Simulation summary

When non-crystalline Sn0.51Ga0.39Zn0.1O1.705 is calculated with r2SCAN meta-GGA (remark: a learned potential made the glass), the static dielectric constant ε0 is 13.3.

When non-crystalline Al0.34Sn0.32In0.2Ga0.14O1.66 is calculated with r2SCAN meta-GGA (remark: a learned potential made the glass), the static dielectric constant ε0 is 11.7.

When non-crystalline B0.58Si0.32P0.1O1.76 is calculated with r2SCAN meta-GGA (remark: a learned potential made the glass), the static dielectric constant ε0 is 3.785.

We ran r2SCAN meta-GGA on amorphous Hf51Sr33La16 oxide (remark: a learned potential made the glass) and found that its static dielectric constant ε0 is 17.816.

We ran r2SCAN meta-GGA on amorphous Hf61Ti39 oxide (remark: a learned potential made the glass) and found that its static dielectric constant ε0 is 22.8.

We ran r2SCAN meta-GGA on amorphous silicon yttrium aluminum boron oxide (Y/(Si+Y+Al+B) = 0.21, Al/(Si+Y+Al+B) = 0.1, B/(Si+Y+Al+B) = 0.1) (remark: a learned potential made the glass) and found that its static dielectric constant ε0 is 6.96.

We ran r2SCAN meta-GGA on amorphous As46Si21Se33 (remark: a learned potential made the glass) and found that its static dielectric constant ε0 is 9.058.

We ran r2SCAN meta-GGA on amorphous Ta54Al29Bi9Ti8 oxide (remark: a learned potential made the glass) and found that its static dielectric constant ε0 is 15.580.

We ran r2SCAN meta-GGA on non-crystalline Al0.46Ge0.24Mg0.19Si0.11O1.58 (remark: a learned potential made the glass) and found that its static dielectric constant ε0 is 8.398.

When non-crystalline SiBAlOxNy (Si:B:Al = 44:40:16, O:N = 73:27) is calculated with r2SCAN meta-GGA (remark: a learned potential made the glass), the static dielectric constant ε0 is 5.127.

When non-crystalline Al0.39Sr0.26Hf0.23Sc0.12O1.485 is calculated with r2SCAN meta-GGA (remark: a learned potential made the glass), the static dielectric constant ε0 is 12.674.

We ran r2SCAN meta-GGA on non-crystalline Si0.74Zn0.26O1.74 (remark: a learned potential made the glass) and found that its static dielectric constant ε0 is 5.166.

When non-crystalline Sn0.47In0.4Ga0.13O1.73 is calculated with r2SCAN meta-GGA (remark: a learned potential made the glass), the static dielectric constant ε0 is 15.1.

We ran r2SCAN meta-GGA on amorphous Si21Te79 (remark: a learned potential made the glass) and found that its static dielectric constant ε0 is 19.282.